Calculated properties

crystal	symmetry	system	method	remark	result
ferroelectric lithium metaniobate	R3c, #161	Li(i)	DD-RSH-CAM	further charges may be stable	zero-phonon line for hole capture in charge state 0 5.04 eV; E_rel (h⁺ capture at q = 0) 0.94 eV; luminescence band maximum for radiative capture of a hole by the defect with charge 0 4.10 eV; emission FWHM at room temperature for hole capture in charge state 0 0.72 eV
CaPt3Ge	P4/nmm, #129	-	r2SCAN+rVV10	-	net spin moment 0.00 μ_B/atom
AlB2-type lutetium diboride	P6/mmm, #191	-	r2SCAN, from the Fermi surface	-	average plasma frequency ωp 5.84 eV
Ca6Ge2NF	Fm-3m, #225	-	r2SCAN	-	E_hull 0.0 meV/atom; energy of cohesion 3.94 eV/atom; D_calc 3.20 g/cm³
C5H7N3O4	P-1	-	r2SCAN+rVV10	-	E_hull 366 meV/atom; energy of cohesion 4.57 eV/atom; D_calc 1.64 g/cm³
Ta3N5	Cmcm	Fe on Ta's site, site 8f at 0 0.13 0.56	r2SCAN with HSE06 band edges	further charges may be stable	(2-/3-) defect level above the top of the valence band 2.23 eV; (2-/3-) defect level below the bottom of the conduction band 0.01 eV
antiperovskite Ti3InC	Pm-3m	-	N12	-	electronic DOS in a window of about ±0.4 eV centered on the Fermi energy 0.724 states/eV per atom
La3IrSi2	Pnma, #62	-	r2SCAN	-	C44 37.1 GPa; C55 30.4 GPa; C66 31.4 GPa
orthorhombic calcium metatantalate	-	at T = 600 K	r2SCAN	-	κ-weighted median phonon group velocity for transport along the most conductive direction 3.1 km s⁻¹; median phonon scattering time for heat-carrying modes in the direction of best heat conduction 2.4 ps
La2In3Sn3	Pmmm, #47	-	r2SCAN	-	V/N 27.4 Å3/atom
BaNi2Al9	P6/mmm, #191	(Al_Ni + Ni_Al) defect complex, charge: 0	r2SCAN	-	formation energy of a close antisite pair 2.57 eV
Fm-3m TmN(100) on Ia-3 Lu2O3(100)	-	-	r2SCAN+rVV10 with HSE06 band edges	4f levels left out	valence band offset Ev(TmN) − Ev(Lu2O3) 2.26 eV; conduction band offset Ec(TmN) − Ec(Lu2O3) -2.52 eV
γ′-gallium monoselenide	-	nanosheet, number of layers: 3	r2SCAN+D3(BJ)	-	energy of cleavage 0.27 J m⁻²
AgCuZnGeTe4	I-4	holes	HSE06+SOC	-	Seebeck coefficient at 600 K and a carrier concentration of 1e+18 cm⁻³ -45 uV/K; Seebeck coefficient at 600 K and a carrier concentration of 1e+19 cm⁻³ 197 uV/K; Seebeck coefficient at 600 K and a carrier concentration of 1e+20 cm⁻³ 147 uV/K; Seebeck coefficient at 600 K and a carrier concentration of 1e+21 cm⁻³ 57 uV/K
BaSr2Ni	Pnna	-	r2SCAN	-	average atomic basin volume of barium from Bader analysis 43.5 Å^3; average atomic basin volume of strontium from Bader analysis 43.1 Å^3; average atomic basin volume of nickel from Bader analysis 47.0 Å^3
TaNbRu4Ir2	I4/mmm	-	PBEsol	-	lowest optical phonon frequency at Γ (imaginary shown as negative) 95.22 1/cm
Cd2TeSe	I-42d, #122	at T = 300 K	r2SCAN+rVV10	-	κL 3.8 W m⁻¹ K⁻¹; phonon thermal conductivity of the isotopically pure crystal 3.8 W m⁻¹ K⁻¹; lattice thermal conductivity at a crystallite size of 100 nm 1.8 W m⁻¹ K⁻¹; lattice contribution to the thermal diffusivity 3.0 mm²/s; ρc_v 1.28 MJ/(m³ K); specific-heat-weighted anharmonic phonon linewidth in percent of frequency 3.3
YbMn2Sb2	P-3m1, #164	-	r2SCAN+rVV10	-	solar absorptivity of the opaque material 62 %; visible transmittance T_vis at a film thickness of 10 nm 34 %; hyperbolic window width 0.00 eV; interband ε2 averaged over 800–2500 nm 7.3
GeF4 (tetrafluorogermane)	I-43m, #217	pressurized to 2 GPa	vdW-DF-cx	-	lowest optical phonon frequency at Γ (imaginary shown as negative) 150.9 1/cm
Ge3Sb2SeTe5	P1, #1	Al(Ge) (site 2 of 3), 1/9 substitution	rVV10	-	substitutional energy -0.17 eV
AgMg2AlS4	Pmn2_1, #31	-	r2SCAN+rVV10	-	D_calc 2.97 g/cm³; E_compound − E_competing phases 22 meV/atom; energy of cohesion 4.13 eV/atom
InGaHf3N3SeCl	P-3, #147	wavelength: 633, thickness: 10	r2SCAN+rVV10	-	absolute reflectance anisotropy between polarizations at 633 nm 45 points
ε-silver vanadium oxide	-	vanadium interstitial	HSE06	-	(5+/4+) defect level above the top of the valence band 0.88 eV; (5+/4+) defect level below the bottom of the conduction band 1.01 eV
WO3 (tungstia)	P4/nmm, #129	-	HSE06	-	lowest optical phonon frequency at Γ (imaginary shown as negative) -187.9 1/cm